Within r2SCAN+rVV10, orthorhombic TlBa2PbO6 (Pmna, #53) is found to have a volume of the unit cell of 312.6 Å³ and a number of atoms in the cell of 20.